Ag4AlMg3 (space group I4/mmm, No. 139)
functional: r2SCAN
volume of the conventional unit cell: 278.6 Å³
number of formula units Z: 2

BaHfIn2O6 (space group P4/mmm, No. 123)
functional: MACE-MPA-0 (machine-learned potential)
volume of the conventional unit cell: 141.6 Å³
number of atoms in the cell: 10

Ge3La3Ru2 (space group Cmcm, No. 63)
functional: r2SCAN
volume of the conventional unit cell (Z = 4): 736.6 Å³
volume per atom: 23.02 Å³

InGa4As5 (space group R3m)
functional: GFN1-xTB (tight binding)
volume of the conventional unit cell (hexagonal axes, 30 atoms): 727.4 Å³
volume per atom: 24.25 Å³

Bi2FeSc3Ti3 (space group P-62m, No. 189)
functional: LDA
remark: doubtful
volume of the conventional unit cell: 174.6 Å³
number of atoms in the cell: 9

cubic LaAlO3 (space group Pm-3m)
functional: r2SCAN
volume of the conventional unit cell (Z = 1): 54.32 Å³

Cu2MgSe4Sn (space group I-4, No. 82)
functional: HSE06
volume of the conventional unit cell: 389.0 Å³
number of formula units Z: 2

SnPbSiO6 (space group P2)
functional: LDA
volume of the conventional unit cell: 171.8 Å³
number of formula units Z: 1

CuIn2Ni3 (space group P-6m2, No. 187)
functional: AM05
volume of the conventional unit cell (6 atoms): 82.13 Å³
volume per atom: 13.69 Å³

Ce3Si4 (space group Immm, No. 71)
functional: r2SCAN
volume of the conventional unit cell: 315.0 Å³
number of formula units Z: 2

AsGe8MoSi7Sn15 (space group P1, No. 1)
functional: r2SCAN
volume of the conventional unit cell (Z = 1): 891.5 Å³

Au7In3 (space group C2, No. 5)
functional: revTPSS
volume of the conventional unit cell: 364.3 Å³
number of atoms in the cell: 20

tetragonal InTe (space group I4/mcm, No. 140)
functional: r²SCAN+rVV10
volume of the conventional unit cell: 512.8 Å³
number of atoms in the cell: 16

Pd3Si4Y2Zn (space group P-4m2, No. 115)
functional: r2SCAN
volume of the conventional unit cell: 170.6 Å³
number of atoms in the cell: 10

AuCsH6Si (space group P1, No. 1)
functional: r2SCAN
volume of the conventional unit cell: 154.0 Å³
number of formula units Z: 1

shandite Ni3S2Sn2
functional: PBEsol
volume of the conventional unit cell (hexagonal axes, 21 atoms): 331.7 Å³
volume per atom: 15.80 Å³

Bi2CoO6 (space group P1, No. 1)
functional: PBE+U
volume of the conventional unit cell (Z = 3): 352.4 Å³

Li2B2O (space group R-3m)
functional: PBE
volume of the conventional unit cell (hexagonal axes, Z = 3): 113.4 Å³
volume per atom: 7.560 Å³

CuHS (space group Aem2, No. 39)
functional: rev-vdW-DF2
volume of the conventional unit cell (12 atoms): 185.3 Å³

Cl2CsNa (space group P4/mmm, No. 123)
functional: LDA
volume of the conventional unit cell: 128.3 Å³
number of formula units Z: 1

BaHgAsF (space group P4/nmm)
functional: r2SCAN
volume of the conventional unit cell: 187.3 Å³
number of formula units Z: 2

Sn2HfS2Se4 (space group P3m1)
functional: rVV10
volume of the conventional unit cell: 230.6 Å³
number of atoms in the cell: 9
volume per atom: 25.62 Å³

AgCo2Zr2 (space group Immm, No. 71)
functional: PET-OMat-S (machine-learned potential)
volume of the conventional unit cell (Z = 2): 166.0 Å³
volume per atom: 16.60 Å³

Ge2Hf3 (space group P4/mbm, No. 127)
functional: PET-MAD-S 1.6 (machine-learned potential)
volume of the conventional unit cell: 186.6 Å³
number of atoms in the cell: 10

CMgTi2 (space group R3m, No. 160)
functional: WC
volume of the conventional unit cell (hexagonal axes, Z = 3): 182.7 Å³
volume per atom: 15.23 Å³

ClKO4 (space group F-43m, No. 216)
functional: PBE
volume of the conventional unit cell (24 atoms): 444.4 Å³
volume per atom: 18.52 Å³

Ru4SnTa2Zn (space group R-3m, No. 166)
functional: HSE06
volume of the conventional unit cell (hexagonal axes): 361.2 Å³
number of atoms in the cell: 24

cristobalite-like BO4P
functional: r2SCAN
volume of the conventional unit cell (12 atoms): 126.1 Å³

ordered In0.5Al0.5N (space group P3m1, No. 156)
functional: PET-MAD-S 1.6 (machine-learned potential)
volume of the conventional unit cell (8 atoms): 103.3 Å³

CaH2 (space group Fm-3m)
functional: PBE
volume of the conventional unit cell: 159.7 Å³
number of atoms in the cell: 12

IrPt4Al5 (space group P4/mmm)
functional: vdW-DF3-opt1
volume of the conventional unit cell: 142.5 Å³
number of atoms in the cell: 10

ScInGe2Sb2Te8 (space group R3m)
functional: rev-vdW-DF2
volume of the conventional unit cell (hexagonal axes): 1265 Å³
number of atoms in the cell: 42